Calculated properties

r2SCAN predicts that Ga₉Cu₂Sc₃ (Immm, no. 71) has an interband contribution to ε_2 at 3 eV of 21 and an interband contribution to ε_2 at 5 eV of 8.7.
ensemble Monte Carlo (on r2SCAN's valleys corrected by HSE06) predicts that Ga₂LiAsTe₂ (I4̄m2, no. 119) (bands: hse06, direction: fastest, kelvin: 300, field: 100, length: 50) has a Monte Carlo electron mobility along the field of 1400 cm² V⁻¹ s⁻¹.
r2SCAN with HSE06 band edges gives an oxygen-site vacancy in YOF (P2₁/c, no. 14) (remark: further charges may be stable) a zero-phonon energy for electron capture at a centre of charge +2 of 3.33 eV, a structural relaxation energy after a defect of charge +2 captures an electron of 1.37 eV, an average vibrational quantum for electron capture by a centre of charge +2 of 46 meV, a lower bound on the HR factor for electron capture at charge +2 of 29.6, a classical ΔE_b for nonradiative electron capture at charge +2 of 0.70 eV and a vertical emission energy for radiative electron capture by the +2 state of 1.96 eV.
r2SCAN+rVV10 predicts that C₁₅H₈O₇S (P1̄, no. 2) has an occupation n_2p per C atom of 2.6, a centre of gravity of the occupied C 2p states with respect to the top of the valence band of -5.28 eV, an occupation n_1s per H atom of 0.7, a centre of gravity of the occupied H 1s states with respect to the top of the valence band of -5.65 eV, an occupation n_2p per O atom of 4.4 and a centre of gravity of the occupied O 2p states with respect to the top of the valence band of -4.52 eV.
r2SCAN+U predicts that rutile FeF2 (P42/mnm) has a heat of formation of -2.54 eV/atom. As measured, it has a formation enthalpy of -711.6 kJ/mol (298 K).
r2SCAN gives PtPd₂Sc₅ (I4/mcm, no. 140) a resistivity–mean free path product along the worst axis of 32.1 ×10⁻¹⁶ Ω m² and a current spin polarisation P of 5 %.
r2SCAN predicts that Al₆Sr₄O₁₂Te sodalite has a V/N of 18.0 Å³/atom.
r2SCAN predicts that Ti6NbZn5 (Cmmm) (remark: metallic, and in good metals electrons carry most of the heat) has a ratio of bulk to shear moduli (K/G) of 3.96, a longitudinal sound velocity of 5.11 km s⁻¹, a v_t of 2.22 km s⁻¹, an average acoustic velocity of 2.51 km s⁻¹, a Debye characteristic temperature of 298 K and a minimal lattice thermal conductivity (k_min) of 0.85 W/(m·K).
HSE06 gives UK₂RbCl₆ (R3, no. 146) a calculated lowest direct bandgap of 3.07 eV.
r2SCAN predicts that Sc₆CBi₂ (Fm3̄m, no. 225) has an ω_p of 2.58 eV, a r.m.s. Fermi speed of 3.02 ×10⁵ m/s, a ρλ of 24.0 ×10⁻¹⁶ Ω m² and a current spin polarisation P of -18 %.
r2SCAN+U gives PuAgNa₂Br₆ (P2₁/c, no. 14) a shortest Ag–Br distance of 2.80 Å, a shortest Pu–Br distance of 2.86 Å and a shortest Na–Br distance of 2.99 Å.
r2SCAN+D3(BJ) predicts that TaBrCl (P3m1, no. 156) has a mass density of 7.919 g/cm^3, an average nearest-neighbor distance of 2.597 Å and a mean Ta-site bond distance (CN = 6) of 2.614 Å.
r2SCAN predicts that BeRb₂F₄ (Pnma, no. 62) has a hole effective mass along a of 12 m₀ and a m_h* (∥ b) of 31 m₀.
r2SCAN predicts that Remeika phase Sn₁₃Co₄Sm₃ has a V/N of 21.7 Å³/atom.
r2SCAN gives RhCoSb₂ (Pmma, no. 51) a Co 3d partial density of states at the Fermi level per eV per Co atom of 0.72, a Rh 4d partial density of states at the Fermi level per eV per Rh atom of 0.42, a Sb 5s partial density of states at the Fermi level per eV per Sb atom of 0.035 and a Sb 5p partial density of states at the Fermi level per eV per Sb atom of 0.28.
r2SCAN+rVV10 with HSE06 band edges gives an aluminum atom occupying a magnesium lattice site in ordered Mg₀.₂Cd₀.₈Te (R3m, no. 160) (growth conditions most conducive to defect formation) a formation energy with the Fermi level at midgap of 0.01 eV.